We ran LDA on Pd₅In (R32) and found that its average DOS within approximately ±0.4 eV of the Fermi level is 1.044 states/eV per atom. We ran PBEsol on Ti₃Fe₆In₂Ga (Immm) and found that its average DOS within approximately ±0.4 eV of the Fermi level is 0.920 states/eV per atom, its spin polarization around the Fermi energy is -54.65 %, its isotropic shear modulus μ (Hill approximation) is 96.67 GPa, its Hill-averaged Young's modulus is 248.5 GPa, its max. Γ phonon freq. (computed cell) is 281.0 1/cm and its largest single-site spin moment (m_max) is 0.633 μB. When CoNiPdInSb (Pmm2) (periodic 1/1 multilayer) is calculated with GAM, the average DOS within approximately ±0.4 eV of the Fermi level is 0.749 states/eV per atom, the spin polarization around the Fermi energy is -22.21 % and the largest single-site spin moment (m_max) is 0.866 μB. We ran AM05 on TiNbVBi (I4/mmm) and found that its average DOS within approximately ±0.4 eV of the Fermi level is 0.875 states/eV per atom. We ran HSE06 on Ti₃Bi (I4/mcm) and found that its average DOS within approximately ±0.4 eV of the Fermi level is 0.710 states/eV per atom. When CaPtAs (P-6m2) is calculated with HISS (remark: doubtful), the average DOS within approximately ±0.4 eV of the Fermi level is 0.303 states/eV per atom. When SrIrO₃ (Cmcm) is calculated with HSEsol, the average DOS within approximately ±0.4 eV of the Fermi level is 0.127 states/eV per atom, the spin polarization around the Fermi energy is -91.67 % and the largest single-site spin moment (m_max) is 0.536 μB. When a neutral W vacancy (site 2 of 2) in Nb3W4 (R3) (35-atom cell) is calculated with r2SCAN+D3(BJ), the average DOS within approximately ±0.4 eV of the Fermi level is 0.660 states/eV per atom. We ran rVV10 on Pt₂Se₃Te (P2₁/m) and found that its average DOS within approximately ±0.4 eV of the Fermi level is 0.348 states/eV per atom. We ran r2SCAN on a lead-on-tin substitution in Y₆NiSn₂ (P-62m) (1 out of 6) and found that its average DOS within approximately ±0.4 eV of the Fermi level is 1.226 states/eV per atom. When a neutral calcium vacancy (site 2 of 3) in Ca₅Pd₄Au (P4/mmm) (40-site supercell) is calculated with PBEsol, the average DOS within approximately ±0.4 eV of the Fermi level is 0.378 states/eV per atom. When a neutral strontium vacancy (site 1 of 2) in Sr₄MoVO₈ (Cmmm) (28-site supercell) is calculated with PBEsol, the average DOS within approximately ±0.4 eV of the Fermi level is 0.357 states/eV per atom, the spin polarization around the Fermi energy is 17.16 %, the total spin magnetic moment of the cell is 1.538 μB and the largest single-site spin moment (m_max) is 0.842 μB. When Zr4S6SeTe (P3m1) (on the lattice of Pt4S6SeTe) is calculated with HSE06, the average DOS within approximately ±0.4 eV of the Fermi level is 0.148 states/eV per atom. When ScCoC₂ (Amm2) is calculated with PBEsol, the average DOS within approximately ±0.4 eV of the Fermi level is 0.434 states/eV per atom, the isotropic shear modulus μ (Hill approximation) is 106.3 GPa, the Hill-averaged Young's modulus is 270.4 GPa, the VRH Poisson's ratio is 0.271, the isotropic aggregate VP is 8.068 km s⁻¹ and the polycrystalline transverse sound velocity is 4.520 km s⁻¹. When Sn₄S₅Te₃ (P3m1) is calculated with LDA, the average DOS within approximately ±0.4 eV of the Fermi level is 0.297 states/eV per atom. We ran r2SCAN+rVV10 on RhCu₁₁ (C2/m) and found that its average DOS within approximately ±0.4 eV of the Fermi level is 0.370 states/eV per atom. When a neutral aluminum antisite on the silver site (next to 6 Ag, 1 Al and 7 Mg) in Mg₅Ag₆Al (C2/m) (24-site supercell) is calculated with PBEsol, the average DOS within approximately ±0.4 eV of the Fermi level is 0.275 states/eV per atom. We ran rev-vdW-DF2 on a neutral Se-on-Te antisite (site 1 of 2) in Hf4SSe5Te2 (P3m1) (36-atom cell) and found that its average DOS within approximately ±0.4 eV of the Fermi level is 0.204 states/eV per atom. When Cd₂Sn₂SeS₂Te (P4mm) is calculated with PBEsol, the average DOS within approximately ±0.4 eV of the Fermi level is 0.193 states/eV per atom and the E_mix (ref. Cd₂Sn₂Se₃Te and Cd₂Sn₂S₃Te, both P4mm) is 11.15 meV/atom. When a neutral indium vacancy in Ba₂Pd₃In (R-3m) (24-site supercell) is calculated with vdW-DF3-opt1, the average DOS within approximately ±0.4 eV of the Fermi level is 0.480 states/eV per atom. We ran HSE06 on La4PdAg3 (P4/mmm) and found that its average DOS within approximately ±0.4 eV of the Fermi level is 0.742 states/eV per atom. We ran optPBE-vdW on HfTa2W3C6 (P4/mmm) (on the lattice of HfTa2Nb3C6) and found that its average DOS within approximately ±0.4 eV of the Fermi level is 0.433 states/eV per atom. We ran PBEsol on Sc₄Sb₃Se (Cmmm) and found that its average DOS within approximately ±0.4 eV of the Fermi level is 0.342 states/eV per atom. When a neutral zirconium vacancy in ZrIr₂Cu (P4/mmm) (32-site supercell) is calculated with HISS, the average DOS within approximately ±0.4 eV of the Fermi level is 0.560 states/eV per atom.